DFT results

CaIrSn2 in Cmcm was studied in r²SCAN, where its ρλ along the worst axis equals 30.1 ×10⁻¹⁶ Ω m².
Pd<sub>5</sub>GaSe in No. 123 was studied in r²SCAN, where its ρλ along the worst axis equals 18.3 ×10⁻¹⁶ Ω m².
Within r²SCAN, CaLa<sub>2</sub>Cu<sub>2</sub>Zn<sub>2</sub>Si<sub>4</sub> in No. 71 is found to have a ρλ along the worst axis of 111 ×10⁻¹⁶ Ω m².
Within r²SCAN, La<sub>2</sub>NiGe<sub>3</sub> in No. 191 is found to have a ρλ along the worst axis of 30.0 ×10⁻¹⁶ Ω m².
MgGaSn<sub>2</sub> in No. 65 was studied in r²SCAN, where its ρλ along the worst axis equals 9.57 ×10⁻¹⁶ Ω m².
Ruddlesden-Popper Ba<sub>2</sub>RuO<sub>4</sub> was studied in r²SCAN, where its ρλ along the worst axis equals 372 ×10⁻¹⁶ Ω m² and its spin polarisation of the current equals -75 %.
Within r²SCAN+rVV10, BaMnSe3 in P21/m is found to have a ρλ along the worst axis of 87.8 ×10⁻¹⁶ Ω m² and a spin polarisation of the current of 100 %.
MgGaAl2 in P4/mmm was studied in r²SCAN, where its ρλ along the worst axis equals 7.66 ×10⁻¹⁶ Ω m².
Ta5Cu4Ge4 in I4/m was studied in r²SCAN, where its ρλ along the worst axis equals 35.7 ×10⁻¹⁶ Ω m².
Cu<sub>4</sub>AgAl<sub>3</sub> in No. 51 was studied in r²SCAN, where its ρλ along the worst axis equals 16.1 ×10⁻¹⁶ Ω m².
FeRh2B in Pnma was studied in r²SCAN, where its ρλ along the worst axis equals 26.4 ×10⁻¹⁶ Ω m² and its spin polarisation of the current equals 44 %.
Within r²SCAN, U₃Np₂PuN₆ in C2/m, No. 12 is found to have a ρλ along the worst axis of 51.5 ×10⁻¹⁶ Ω m².
Within r²SCAN, La<sub>2</sub>MnIr<sub>2</sub> in No. 71 is found to have a ρλ along the worst axis of 27.7 ×10⁻¹⁶ Ω m².
TaCo4B2 in Cmmm was studied in r²SCAN, where its ρλ along the worst axis equals 15.7 ×10⁻¹⁶ Ω m² and its spin polarisation of the current equals 52 %.
Sc<sub>2</sub>Rh<sub>2</sub>Zn in No. 15 was studied in r²SCAN, where its ρλ along the worst axis equals 24.8 ×10⁻¹⁶ Ω m².
Zr<sub>2</sub>FeGe in No. 11 was studied in r²SCAN, where its ρλ along the worst axis equals 47.3 ×10⁻¹⁶ Ω m².